DFT results

At the PBEsol level, orthorhombic Fr9Bi2Sb in Immm, #71 shows a conventional cell volume of 1219 Å³, a number of atoms in the cell of 24 and a volume per atom of 50.79 Å³.

According to PBEsol, tetragonal MgMn2Au3 in P4/mmm, #123 (remark: not the ground state) has a unit cell volume of 97.47 Å³ and a number of formula units Z of 1.